formula, symmetry, theory, result
ZrSnS2Se2, "Cm, no. 8", rev-vdW-DF2, unit-cell volume 294.6 Å³; number of atoms in the cell 12
InGaSTe, "Pmn2_1, no. 31", DFT-LDA, conventional cell volume 194.9 Å³; number of atoms in the cell 8; volume per atom 24.36 Å³
CuSO4·5H2O, "P-1, no. 2", revPBE+D3, unit-cell volume 364.6 Å³; number of formula units Z 2; volume per atom 8.680 Å³
Ni8Ge3Si5, "Pm, no. 6", r2SCAN meta-GGA, volume of the conventional unit cell 198.6 Å³; number of formula units Z 1; volume per atom 12.41 Å³
NaMgCoH6, F-43m, r2SCAN meta-GGA, conventional cell volume (36 atoms) 282.6 Å³
Rb2PdAs2, "Cmcm, no. 63", r2SCAN+rVV10, volume of the conventional unit cell 599.0 Å³; number of atoms in the cell 20; volume per atom 29.95 Å³
CuPdO3, "C2/m, no. 12", r2SCAN+U, cell volume V 210.8 Å³; number of atoms in the cell 20; volume per atom 10.54 Å³
AgSe, "F-43m, no. 216", SevenNet-0 (machine-learned potential), unit cell volume 213.9 Å³; number of formula units Z 4